Simulation summary

Rb2TlBi intermetallic (space group P2_1/m, No. 11), at T = 300 K; r²SCAN+rVV10; κ_lat (a axis) 0.45 W m-1 K-1; LTC along the b-axis 0.84 W m-1 K-1; LTC along the c-axis 0.45 W m-1 K-1
CuInSeS (space group I2_12_12_1, No. 24), at T = 300 K; r²SCAN; phonon thermal conductivity in the a direction inside one 100 nm grain 2.6 W m-1 K-1; grain-interior phonon thermal conductivity parallel to b at 100 nm grain size 2.5 W m-1 K-1; c-axis κph within one 100 nm crystallite 2.5 W m-1 K-1